crystal & space group & case & theory & remark & result & lab value \\
\hline
Co$_{2}$Ga$_{3}$(10$\bar{1}$0) & #164 & Ga-terminated, with CoGa beneath & DFT (r2SCAN) & - & work function Φ 4.3 eV & - \\
GaAlN2 & Pmmn & - & PET-MAD-S 1.6 (machine-learned potential) & - & isotropic average of the lattice thermal conductivity tensor at 300 K 14.82 W/(m·K); directionally averaged lattice thermal conductivity at 300 K without isotope scattering 14.89 W/(m·K) & - \\
HfTaPt$_{4}$(100) & #38 & - & DFT (r2SCAN) & - & surface formation energy 1.8 J/m^2 & - \\
KSrVO$_{4}$ & #19 & - & DFT (r2SCAN) & - & E$_{hull}$ 0.0 meV/atom; E$_{coh}$ per atom 5.55 eV atom⁻¹; mass density 3.72 g/cc & - \\
CoGa$_{3}$ & #136 & isolated Si solute atom & DFT (r2SCAN) & it replaces Ga; with a chemical potential of -0.14 eV for the replaced atom & enthalpy of solution from the pure element 0.33 eV & - \\
Sc2Pt2Ga3Si & Cm & - & DFT (r2SCAN) & - & mean Sc Bader volume 11.2 Å^3; mean Pt Bader volume 23.9 Å^3; mean Ga Bader volume 15.7 Å^3; mean Si Bader volume 14.9 Å^3 & - \\
La$_{2}$AuSn$_{2}$ & #12 & - & DFT (r2SCAN) & - & N_5d(E$_{F}$) of La in states/(eV·La atom) 0.59; N_4f(E$_{F}$) of La in states/(eV·La atom) 0.067; N_5d(E$_{F}$) of Au in states/(eV·Au atom) 0.057; N_5s(E$_{F}$) of Sn in states/(eV·Sn atom) 0.022; N_5p(E$_{F}$) of Sn in states/(eV·Sn atom) 0.23 & - \\
tetragonal Y$_{2}$Ge$_{2}$O$_{7}$ & - & - & r²SCAN + SOC & - & spin splitting of the valence band 1 meV; conduction-band spin splitting 0.00 meV & - \\
R$\bar{3}$m Ba$_{3}$V$_{2}$O$_{8}$ (0001) on Fm$\bar{3}$m CaF$_{2}$ (111) & - & - & r²SCAN+rVV10 with HSE06 band edges & - & valence band lineup (Ba$_{3}$V$_{2}$O$_{8}$ measured from CaF$_{2}$) 2.65 eV; conduction band lineup (Ba$_{3}$V$_{2}$O$_{8}$ measured from CaF$_{2}$) -1.50 eV & - \\
Sr19Ca & P4/mmm & - & DFT (r2SCAN) & - & inverse volume compressibility 12.4 GPa & - \\
Tl2CuICl3 & Immm & - & r²SCAN+rVV10 & - & atomic volume 29 Å^3/atom & - \\
I4/mmm Sr$_{3}$Ti$_{2}$O$_{7}$ (001)/I$\bar{4}$2d CuInTe$_{2}$ (001) & - & - & r²SCAN+rVV10 & - & W$_{sep}$ 0.36 J/m^2; shortest interfacial contact distance 2.43 Å; interface dipole (ID) -2.09 eV & - \\
LaPt$_{2}$Al & #194 & - & DFT (r2SCAN) & - & real dielectric function ε$_{1}$(633 nm) -3.5; ε$_{2}$ at 633 nm 11 & - \\
ordered ZnSe$_{0.75}$S$_{0.25}$ & #160 & $\mathrm{F_{S}}$ defect, under the most favorable growth conditions for the defect & r²SCAN with HSE06 band edges & - & formation energy at the VBM for charge state +1 -0.17 eV; formation energy at the VBM for charge state -1 3.55 eV & - \\
ordered Sn$_{0.5}$Ge$_{0.5}$Cl$_{2}$ & #12 & - & r²SCAN+rVV10 & - & m$_{dh}$* 8.6 m0; effective density of states at the valence band edge at 300 K 6.3e+20 per cm³; energy offset between the first and second valence bands 0.14 eV & - \\
spinel ZnGa2O4 & Fd-3m & +1.5% uniaxial strain along [110] & hybrid DFT (HSE06) & - & mass density 6.128 g/cc; mean nearest-neighbour distance 1.979 Å; minimum distance from Ga to its nearest neighbors 1.980 Å; longest Ga bond length in the first coordination shell 2.002 Å; average lateral strain -0.438 % & unstrained ZnGa2O4 (spinel, Fd-3m): density = 6.17 g/cm³ (single crystal) \\
CsNpGeI6 & C2 & - & r²SCAN+rVV10 shifted to the HSE06 gap & - & photon energy hν at the 1 per micron onset of direct absorption 3.39 eV; calculated blueshift of the absorption onset from the bandgap 0.19 eV; photon energy hν at the 10 per micron onset of direct absorption 3.89 eV; direct absorption coefficient at 589 nm 0.00 per μm; ideal solar cell efficiency η (thickness L = 0.5 μm, direct absorption) 1.2 % & - \\
BiNiIrO$_{6}$ & #102 & - & r²SCAN+U & - & hole eff. mass (ab plane) 7.2 m0; hole eff. mass (c direction) 24 m0 & - \\
ordered Mg$_{0.5}$Zn$_{0.5}$Se & #122 & - & r²SCAN+rVV10 & - & rigidity modulus 21.9 GPa; E-modulus 58.4 GPa; Poisson's ratio 0.33; mass density 4.25 g/cc; inverse volume compressibility 58.5 GPa; universal elastic anisotropy index 1.0 & - \\
TiS & #62 & constrained to the TiSe lattice & PBEsol+DMFT & - & largest screened d-shell local moment in the paramagnetic phase 0.251 μB; maximum equal-time d-shell moment 1.613 μB; mass enhancement factor 1.359 & - \\
3R-MoS$_{2}$ & - & $\mathrm{F_{S}}$ defect, 3a position with (x, y, z) = (0, 0, 0.42) & DD-RSH-CAM & - & transition level ε(+1/0) measured from the VBM 0.52 eV; transition level ε(+1/0) measured down from the CBM 0.82 eV & - \\
CaLaAgGa & #216 & constrained to the CaLaCuGa lattice & mBEEF & - & electronic DOS in a window of about ±0.2 eV centered on the Fermi energy 0.618 states/eV per atom; Fermi velocity averaged over the Fermi surface 4.714 10⁵ m/s & - \\
antiperovskite Ca3SnO & Pm-3m & +1.5% uniaxial strain along [111] & hybrid DFT (HSE06) & - & calculated band gap E$_{g}$ 0.5 eV & - \\
Y$_{4}$Ga$_{2}$Al & #166 & constrained to the Ca$_{4}$Ga$_{2}$Al lattice & BEEF-vdW & - & calculated band gap E$_{g}$ 0.0 eV & - \\